Simulation summary

| Formula | Space group | Method | Result |
|---|---|---|---|
| CeTlP$_2$S$_6$ | P2$_1$/c | r²SCAN shifted to the HSE06 gap | refractive index along the b axis at 589 nm 2.21; refractive index for 589 nm light polarised at an angle of 4° to the a-axis 2.22; refractive index at 589 nm for light polarized nearly perpendicular to the ab plane 2.30 |
| scheelite VHoO$_4$ | - | r²SCAN shifted to the HSE06 gap | index of refraction at 589 nm for light polarized perpendicular to the c-axis 2.28; refractive index along the c axis at 589 nm 2.15 |
| HfGeS$_3$ | Pnma | r²SCAN+rVV10 shifted to the HSE06 gap | refractive index n$_a$ at 589 nm 3.14; refractive index along the b axis at 589 nm 3.24; refractive index along the c axis at 589 nm 2.95 |
| RbTaB2O6 | Pmn21 | r²SCAN shifted to the HSE06 gap | refractive index n$_a$ at 589 nm 1.74; refractive index along the b axis at 589 nm 1.78; refractive index along the c axis at 589 nm 1.75 |
| Tl$_5$AsS$_4$Cl$_2$ | Amm2 | r²SCAN+rVV10 shifted to the HSE06 gap | refractive index n$_a$ at 589 nm 3.26; refractive index along the b axis at 589 nm 2.79; refractive index along the c axis at 589 nm 2.59 |
| Hg$_2$NaIO$_6$ | R$\bar{3}$ | r²SCAN shifted to the HSE06 gap | index of refraction at 589 nm for light polarized perpendicular to the c-axis 2.22; refractive index along the c axis at 589 nm 2.07 |
| Ta$_4$Ti$_3$Ba$_2$O$_{18}$ | P2$_1$/c | r²SCAN shifted to the HSE06 gap | refractive index along a* (λ = 589 nm) 2.16; refractive index along the c axis at 589 nm 2.19; refractive index along the b axis at 589 nm 2.22 |
| Ca$_3$GeSe$_4$ | Pmm2 | r²SCAN+rVV10 shifted to the HSE06 gap | refractive index n$_a$ at 589 nm 3.42; refractive index along the b axis at 589 nm 2.88; refractive index along the c axis at 589 nm 2.99 |